Calculated properties

When NiTe6O13 (space group R-3) is calculated with r2SCAN+U, the field gradient Vzz (Ni) is 0.95 ×10²¹ V/m², the field gradient's asymmetry (Ni) is 0.00, the quadrupole coupling size (Ni) is 3.71 MHz and the highest NQR line (Ni) is 1.85 MHz.

We ran r2SCAN+rVV10 on Tl3Y3PaS8 (space group R-3m) and found that its field gradient Vzz (Tl) is -7.12 ×10²¹ V/m², its field gradient's asymmetry (Tl) is 0.18, its field gradient Vzz (Y) is 2.30 ×10²¹ V/m² and its field gradient's asymmetry (Y) is 0.01.